First-principles data

With r²SCAN+rVV10, we obtain for amorphous Ge0.32Sb0.15Te0.53 (remark: a learned potential made the glass) a vibrational entropy at 300 K of 5.70 k_B per atom and a zero-point energy of 19.4 meV/atom. Calculations on Cu0.225Nb0.225Ti0.225Zr0.225Co0.1 glass with r²SCAN (remark: a learned potential made the glass) yield a vibrational entropy at 300 K of 4.27 k_B per atom and a zero-point energy of 29.0 meV/atom. With r²SCAN+rVV10, we obtain for amorphous Ta38Nb30Zr22Y10 oxide (remark: a learned potential made the glass) a vibrational entropy at 300 K of 2.41 k_B per atom and a zero-point energy of 70.3 meV/atom. With r²SCAN+rVV10, we obtain for amorphous Hf0.46Al0.29Ta0.25O1.98 (remark: a learned potential made the glass) a vibrational entropy at 300 K of 2.23 k_B per atom and a zero-point energy of 74.9 meV/atom. Calculations on amorphous Ge0.45Se0.55 with r²SCAN+rVV10 (remark: a learned potential made the glass) yield a vibrational entropy at 300 K of 4.83 k_B per atom and a zero-point energy of 26.6 meV/atom. With r²SCAN+rVV10, we obtain for amorphous Ge26Te67Se7 (remark: a learned potential made the glass) a vibrational entropy at 300 K of 5.68 k_B per atom and a zero-point energy of 20.5 meV/atom. Calculations on amorphous Ga30As5S65 with r²SCAN+rVV10 (remark: a learned potential made the glass) yield a vibrational entropy at 300 K of 3.68 k_B per atom and a zero-point energy of 40.9 meV/atom. With r²SCAN+rVV10, we obtain for amorphous B-H-C (32 at.% H and 31 at.% C, balance B, 2.208 g/cc) (remark: a learned potential made the glass; the glass is under strong stress) a vibrational entropy at 300 K of 0.631 k_B per atom and a zero-point energy of 193 meV/atom. Calculations on amorphous Si0.21Sb0.15Te0.64 with r²SCAN+rVV10 (remark: a learned potential made the glass) yield a vibrational entropy at 300 K of 5.36 k_B per atom and a zero-point energy of 25.8 meV/atom. Calculations on amorphous Nb61Si26Zr13 oxide with r²SCAN+rVV10 (remark: a learned potential made the glass; the cells have voids) yield a vibrational entropy at 300 K of 2.20 k_B per atom and a zero-point energy of 79.0 meV/atom. With r²SCAN, we obtain for amorphous Fe70Hf20W10 (remark: a learned potential made the glass; some cells are partly ordered) a vibrational entropy at 300 K of 4.02 k_B per atom and a zero-point energy of 32.1 meV/atom. With r²SCAN+rVV10, we obtain for amorphous Zn0.57Si0.22Sn0.21O1.43 (remark: a learned potential made the glass) a vibrational entropy at 300 K of 2.42 k_B per atom and a zero-point energy of 72.8 meV/atom. Calculations on amorphous silicon aluminum zirconium oxynitride (Al/(Si+Al+Zr) = 0.12, Zr/(Si+Al+Zr) = 0.09, N/(N+O) = 0.66) with r²SCAN+rVV10 (remark: a learned potential made the glass) yield a vibrational entropy at 300 K of 1.41 k_B per atom and a zero-point energy of 104 meV/atom. With r²SCAN+rVV10, we obtain for amorphous Si–N (58 at.% Si and 42 at.% N, 2.717 g/cc) (remark: a learned potential made the glass) a vibrational entropy at 300 K of 1.54 k_B per atom and a zero-point energy of 94.3 meV/atom. With r²SCAN+rVV10, we obtain for amorphous Hf70Al21Ti9 oxide (remark: a learned potential made the glass) a vibrational entropy at 300 K of 2.25 k_B per atom and a zero-point energy of 72.7 meV/atom. With r²SCAN+rVV10, we obtain for amorphous Si36B35Al29 oxide (remark: a learned potential made the glass) a vibrational entropy at 300 K of 1.66 k_B per atom and a zero-point energy of 109 meV/atom. With r²SCAN+rVV10, we obtain for amorphous Si0.6K0.21Ca0.19O1.495 (remark: a learned potential made the glass; the cells have voids) a vibrational entropy at 300 K of 2.19 k_B per atom and a zero-point energy of 87.9 meV/atom. With r²SCAN+rVV10, we obtain for amorphous Ta0.41Hf0.27Zr0.27Al0.05O2.18 (remark: a learned potential made the glass) a vibrational entropy at 300 K of 2.36 k_B per atom and a zero-point energy of 70.7 meV/atom. Calculations on amorphous Ni52Ir39Ta9 with r²SCAN (remark: a learned potential made the glass; some cells are partly ordered) yield a vibrational entropy at 300 K of 4.17 k_B per atom and a zero-point energy of 30.7 meV/atom. With r²SCAN+rVV10, we obtain for amorphous Al0.56Zr0.39Ti0.05O1.72 (remark: a learned potential made the glass) a vibrational entropy at 300 K of 1.89 k_B per atom and a zero-point energy of 80.5 meV/atom. With r²SCAN+rVV10, we obtain for amorphous Ta0.52Hf0.48O2.26 (remark: a learned potential made the glass) a vibrational entropy at 300 K of 2.45 k_B per atom and a zero-point energy of 70.1 meV/atom. With r²SCAN+rVV10, we obtain for amorphous Si0.52Al0.28Ge0.2O1.86 (remark: a learned potential made the glass) a vibrational entropy at 300 K of 1.83 k_B per atom and a zero-point energy of 95.8 meV/atom. With r²SCAN+rVV10, we obtain for amorphous silicon boron strontium oxynitride (B/(Si+B+Sr) = 0.25, Sr/(Si+B+Sr) = 0.22, N/(N+O) = 0.42) (remark: a learned potential made the glass) a vibrational entropy at 300 K of 1.79 k_B per atom and a zero-point energy of 103 meV/atom. With r²SCAN+rVV10, we obtain for amorphous Ge0.73Si0.11Zn0.1Ti0.06O1.9 (remark: a learned potential made the glass) a vibrational entropy at 300 K of 2.30 k_B per atom and a zero-point energy of 80.2 meV/atom. With r²SCAN+rVV10, we obtain for amorphous Al54Si46 oxynitride with 49% N (remark: a learned potential made the glass) a vibrational entropy at 300 K of 1.46 k_B per atom and a zero-point energy of 101 meV/atom. With r²SCAN+rVV10, we obtain for amorphous Ta0.58Pb0.36Nb0.06O1.96 (remark: a learned potential made the glass) a vibrational entropy at 300 K of 2.96 k_B per atom and a zero-point energy of 63.2 meV/atom. Calculations on amorphous Ni76Si13Cu11 with r²SCAN (remark: a learned potential made the glass; some cells are partly ordered) yield a vibrational entropy at 300 K of 3.48 k_B per atom and a zero-point energy of 39.1 meV/atom. Calculations on amorphous Si0.86Ge0.14O2 with r²SCAN+rVV10 (remark: a learned potential made the glass) yield a vibrational entropy at 300 K of 1.76 k_B per atom and a zero-point energy of 102 meV/atom. Calculations on amorphous Al0.45La0.32Hf0.23O1.615 with r²SCAN+rVV10 (remark: a learned potential made the glass) yield a vibrational entropy at 300 K of 2.36 k_B per atom and a zero-point energy of 72.0 meV/atom. With r²SCAN+rVV10, we obtain for amorphous silicon magnesium oxynitride (Mg/(Si+Mg) = 0.05, N/(N+O) = 0.13) (remark: a learned potential made the glass; the cells have voids) a vibrational entropy at 300 K of 1.60 k_B per atom and a zero-point energy of 105 meV/atom. Calculations on amorphous Ge0.41As0.28Te0.31 with r²SCAN+rVV10 (remark: a learned potential made the glass) yield a vibrational entropy at 300 K of 5.00 k_B per atom and a zero-point energy of 24.8 meV/atom. With r²SCAN+rVV10, we obtain for amorphous In0.42Zn0.35Ga0.23O1.32 (remark: a learned potential made the glass) a vibrational entropy at 300 K of 2.67 k_B per atom and a zero-point energy of 61.3 meV/atom.